First-principles data

TaIrCu (Imm2) by r2SCAN meta-GGA => interband contribution to ε_2 at 0.5 eV 10, interband contribution to ε_2 at 0.75 eV 13, interband contribution to ε_2 at 1 eV 16, interband contribution to ε_2 at 1.25 eV 28, interband contribution to ε_2 at 1.5 eV 26, interband contribution to ε_2 at 2 eV 17
Sr-Mg-Pd compound Sr2Mg3Pd2 (C2/m, #12) by r2SCAN meta-GGA => interband contribution to ε_2 at 3 eV 5.6, interband contribution to ε_2 at 5 eV 3.1
Sc-Mg-Pd compound Sc6MgPd5 (Immm, #71) by r2SCAN meta-GGA => interband contribution to ε_2 at 3 eV 6.6, interband contribution to ε_2 at 5 eV 12
Nb4AuZnC2 (niobium gold zinc carbide) (P-6m2, #187) by r2SCAN meta-GGA => interband contribution to ε_2 at 3 eV 19, interband contribution to ε_2 at 5 eV 8.5
W-Ir-Pt compound W2Ir5Pt (Amm2, #38) by r2SCAN meta-GGA => interband contribution to ε_2 at 3 eV 34, interband contribution to ε_2 at 5 eV 13
Na-Ca-Tl-Pb compound NaCaTlPb (F-43m, #216) by r2SCAN meta-GGA => interband contribution to ε_2 at 3 eV 2.5, interband contribution to ε_2 at 5 eV 2.9
Zr-Ir-Zn compound Zr5Ir6Zn (Immm, #71) by r2SCAN meta-GGA => interband contribution to ε_2 at 3 eV 19, interband contribution to ε_2 at 5 eV 14
Ti-Nb compound TiNb2 (C2/m, #12) by r2SCAN meta-GGA => interband contribution to ε_2 at 0.5 eV 163, interband contribution to ε_2 at 0.75 eV 88, interband contribution to ε_2 at 1 eV 50, interband contribution to ε_2 at 1.25 eV 36, interband contribution to ε_2 at 1.5 eV 28, interband contribution to ε_2 at 2 eV 21
YMg2Ag3 (P4/mmm) by r2SCAN meta-GGA => interband contribution to ε_2 at 3 eV 6.0, interband contribution to ε_2 at 5 eV 3.3
La2PdGa2 (C2/m) by r2SCAN meta-GGA => interband contribution to ε_2 at 3 eV 8.5, interband contribution to ε_2 at 5 eV 7.6
SrFeRuGe2 (I-4m2) by r2SCAN meta-GGA => interband contribution to ε_2 at 3 eV 14, interband contribution to ε_2 at 5 eV 6.2
Zr3BiTe (P21/m) by r2SCAN+rVV10 => interband contribution to ε_2 at 3 eV 12, interband contribution to ε_2 at 5 eV 9.4
DyIrSi (Pnma) by r2SCAN meta-GGA => interband contribution to ε_2 at 0.5 eV 26, interband contribution to ε_2 at 0.75 eV 22, interband contribution to ε_2 at 1 eV 22, interband contribution to ε_2 at 1.25 eV 23, interband contribution to ε_2 at 1.5 eV 20, interband contribution to ε_2 at 2 eV 13
SrNiPdSi2 (I-4m2) by r2SCAN meta-GGA => interband contribution to ε_2 at 0.5 eV 61, interband contribution to ε_2 at 0.75 eV 30, interband contribution to ε_2 at 1 eV 17, interband contribution to ε_2 at 1.25 eV 12, interband contribution to ε_2 at 1.5 eV 10, interband contribution to ε_2 at 2 eV 7.5
Mo3Rh2Pt2 (P-1) by r2SCAN meta-GGA => interband contribution to ε_2 at 0.5 eV 150, interband contribution to ε_2 at 0.75 eV 97, interband contribution to ε_2 at 1 eV 69, interband contribution to ε_2 at 1.25 eV 54, interband contribution to ε_2 at 1.5 eV 50, interband contribution to ε_2 at 2 eV 39
Zr5C4O (Immm, #71) by r2SCAN meta-GGA => interband contribution to ε_2 at 3 eV 10, interband contribution to ε_2 at 5 eV 9.8